Computed values

PBEsol+U run on K2ZnZrO4 (F-43m, No. 216) finished: volume of the unit cell = 663.2 Å³, number of formula units Z = 4
r²SCAN+rVV10 run on In4SnTe7 (Pmn2_1, No. 31) finished: unit cell volume = 905.0 Å³, number of formula units Z = 2